| Compound | Space group | Theory | Phonon mean free path at 50% cumulative lattice thermal conductivity at 600 K (BTE, r2SCAN+U) [nm] | Relative weight of four-phonon processes in the scattering of heat-conducting phonons at 600 K (r2SCAN+U Boltzmann transport) [%] |
|---|---|---|---|---|
| orthorhombic VP2O7 | Fdd2, #43 | r²SCAN+U | 1.3 | 35.7 |